CrPd8Pt2 [C2/m]
functional: r2SCAN
cell volume: 327.4 Å³
number of formula units Z: 2
volume per atom: 14.88 Å³

Ca2AgSi [Fm-3m]
functional: vdW-DF-cx
cell volume: 368.3 Å³
number of formula units Z: 4
volume per atom: 23.02 Å³

Al3AsP2 [I-4m2]
functional: PBEsol
cell volume (Z = 2): 254.6 Å³

Ba13Hg2Te13 [I4/mmm]
functional: r2SCAN
cell volume: 2397 Å³
number of atoms in the cell: 56

BaPt2Sb2 [C2/m]
functional: r2SCAN
cell volume (20 atoms): 487.4 Å³

Ca2SiZn [Amm2]
functional: r2SCAN-L
cell volume (8 atoms): 199.0 Å³

Te4TiZr [P2/m]
functional: rev-vdW-DF2
cell volume: 169.1 Å³
number of formula units Z: 1

Cu3GeS4 [I-42m]
functional: r2SCAN+rVV10
cell volume: 567.7 Å³
number of formula units Z: 4